Computed values

Task: estimate the GLLB-SC result for β-iron disilicide (-3% biaxial strain in (010), no Poisson relaxation).
Answer: me* 3.30 m₀

Q: What does r2SCAN give for intermetallic Sc2HfPt9 (#123)?
A: The dNN(Sc–Pt) is 2.80 angstrom, the dNN(Hf–Pt) is 2.82 angstrom and the NN Pt–Pt separation is 2.82 angstrom.